crystal & symmetry & functional & average QTAIM charge of Bi [e] & average QTAIM charge of Pt [e] & average QTAIM charge of Ir [e] & average QTAIM charge of O [e] \\
\hline
Bi2PtIrO8 & P2/m & r²SCAN & 2.17 & 1.65 & 2.02 & -1.00 \\